## TiFe3O6 (space group R3)
PBE results
net moment: 4.02 μB/formula unit

## Cs2 F6 Fe1 (space group P-3m1)
PBEsol results
remark: another spin order may be lower
net moment: 4.00 μB/formula unit

## RbZnCrF6 (space group P312)
SCAN0 results
remark: another spin order may be lower
net moment: 3.00 μB/formula unit

## C5H4OS2 (space group P-1)
r2SCAN+D4 results
net moment: 0.00 μB/formula unit